DFT results

| crystal | symmetry | method | result |
|---|---|---|---|
| orthorhombic Au5Al3 | #65 | r²SCAN | conventional cell volume (Z = 2) 262.7 Å³ |
| YHfP2 | R-3m | GGA-PBEsol | unit cell volume (hexagonal axes, 12 atoms) 232.8 Å³ |
| rhombohedral KNS3 | #160 | HISS | conventional cell volume (hexagonal axes, 15 atoms) 390.3 Å³ |
| hexagonal PtAl | #194 | GGA-PBE | cell volume V (4 atoms) 68.00 Å³ |
| Rh4As4TeSe3 | R3 | PET-OMAD-S (machine-learned potential) | volume of the unit cell (hexagonal axes) 644.5 Å³; number of formula units Z 3 |
| monoclinic Na2Ta2O5F2 | #8 | r²SCAN | conventional cell volume (Z = 4) 576.4 Å³; volume per atom 13.10 Å³ |
| orthorhombic Sr2MgP2 | #36 | PET-MAD-S 1.6 (machine-learned potential) | unit cell volume (Z = 4) 539.0 Å³ |
| trigonal In5GaSe5S | #156 | PBEsol+D3 | cell volume V 319.3 Å³; number of formula units Z 1 |
| Ti3CO8 | P1 | HISS | volume of the conventional unit cell 228.9 Å³; number of formula units Z 1 |
| rhombohedral Mg2NiPdO6 | #146 | HSE | cell volume (hexagonal axes) 294.4 Å³; number of atoms in the cell 30; volume per atom 9.813 Å³ |
| tetragonal Y4RuAg3 | #123 | HSE | volume of the conventional unit cell (8 atoms) 183.8 Å³ |
| hexagonal ScAgGe | #189 | r²SCAN | unit cell volume 165.4 Å³; number of atoms in the cell 9; volume per atom 18.38 Å³ |